Calculated properties

DFT (r2SCAN) predicts that the (001) face of orthorhombic AgAsPtS2 (space group Cmc2_1, orthorhombic) (top layer S, then S and AgPt) has an E_vac − EF of 5.9 eV.
r²SCAN+rVV10 predicts that the (40-1) surface of monoclinic NbTe2 (space group C2/m) (ending in Te over Te, Te, Nb and Nb) has an E_vac − EF of 5.2 eV.
DFT (r2SCAN) predicts that the (101) face of tetragonal Co2Ge2La (space group I4/mmm, tetragonal) (top layer Ge, then Co) has an E_vac − EF of 4.7 eV.
DFT (r2SCAN) predicts that the (100) surface of CeRh2P2 (space group P4/nmm) (ending in CeRh2P2 over CeRh2P2) has an E_vac − EF of 3.9 eV.
DFT (r2SCAN) predicts that the (110) face of monoclinic N2OZr8 (space group C2/m, monoclinic) (top layer a half layer of O, then Zr) has an E_vac − EF of 3.3 eV.
DFT (r2SCAN) gives the (11-20) surface of U3TiGe5 (space group P63/mcm) an E_vac − EF of 3.4 eV.
DFT (r2SCAN) gives the (111) face of cubic AuNi4Tb (space group F-43m, cubic) (top layer 3 Ni, then Tb) an E_vac − EF of 4.8 eV.
DFT (r2SCAN) predicts that the (100) face of Magnéli phase O29W10 (top layer WO2, then O and WO) has an E_vac − EF of 4.7 eV.
DFT (r2SCAN) predicts that the (010) surface of Ca2Zn3Sn6 (space group Cmcm) has an E_vac − EF of 4.3 eV.
DFT (r2SCAN) predicts that the (110) face of monoclinic CN2Zr8 (space group C2/m, monoclinic) (top layer a half layer of C, then Zr) has an E_vac − EF of 3.0 eV.
DFT (r2SCAN) predicts that the (010) face of orthorhombic Ga2GeNa2 (space group Cmcm, orthorhombic) has an E_vac − EF of 2.8 eV.
DFT (r2SCAN) predicts that the (001) surface of Ba5Mo2N7 (space group P-1) (ending in MoN over BaN) has an E_vac − EF of 3.0 eV.
DFT (r2SCAN) gives the (111) face of cubic Laves phase Ir2Tm (top layer Tm, then 3 Ir) an E_vac − EF of 2.2 eV.
TASK gives a (110) film of VNi (about 9 Å thick ({100} on the underlying cubic axes), with Pt for the outermost Ni) an E_vac − EF of 4.5 eV.
hybrid DFT (HSE06) predicts that the (110) face of cubic Hf2MoPd (space group Fm-3m, cubic) (6.9 Å thick) has an E_vac − EF of 4.2 eV.
DFT (r2SCAN) gives the (100) face of tetragonal O5Sr2Ti2 (space group P4/mmm, tetragonal) (top layer Sr2O2, then Ti2O3) an E_vac − EF of 1.4 eV.
DFT (r2SCAN) gives the (101) surface of alpha-MgPd3 (space group I4/mmm) (ending in Pd over Mg, Pd and Pd) an E_vac − EF of 4.3 eV.
DFT (PBEsol) predicts that a (100) film of MgLaIrGe2 (about 12 Å thick, with Sc for the outermost La) has an E_vac − EF of 3.9 eV.
DFT (r2SCAN) gives the (100) face of cubic CTi an E_vac − EF of 4.6 eV. In the lab, it shows a work function of 3.8 eV ((100) face).
DFT (r2SCAN) predicts that the (0001) face of rhombohedral CuGa4Rh2 (space group R-3m, rhombohedral) has an E_vac − EF of 4.1 eV.
DFT (r2SCAN) predicts that the (100) surface of Y2CoB10 (space group Pbam) (ending in half a plane of YB2 over YB2) has an E_vac − EF of 3.4 eV.